Calculated properties

PET-OMAD-S (machine-learned potential) gives orthorhombic ditantalum pentoxide (Cmmm, No. 65) a volume of the unit cell of 192.9 Å³ and a number of atoms in the cell of 14.
GGA-PBE predicts that ZnBr2 (I41/acd) (remark: it relaxed far from the starting structure) has a volume of the unit cell (96 atoms) of 3537 Å³.
r2SCAN+D3(BJ) gives monoclinic C4S6 (P21/c, No. 14) a volume of the unit cell (Z = 2) of 382.7 Å³.
LAK predicts that tetragonal Ni5GeAs (P4/mmm, No. 123) has a volume of the unit cell of 87.58 Å³ and a number of formula units Z of 1.
optB86b-vdW predicts that trigonal ZrTa (P-3m1, No. 164) has a volume of the unit cell of 80.75 Å³ and a number of formula units Z of 2.
r²SCAN predicts that YTaN2 (P63/mmc) has a volume of the unit cell of 96.40 Å³ and a number of atoms in the cell of 8.
GGA-PBEsol gives tetragonal In3Ga2Al2Sb7 (I-4m2, No. 119) a volume of the unit cell of 874.9 Å³, a number of formula units Z of 2 and a volume per atom of 31.25 Å³.
r2SCAN+rVV10 gives monoclinic C6H4AgN3O3 (P21/c, No. 14) a volume of the unit cell of 749.4 Å³ and a number of formula units Z of 4.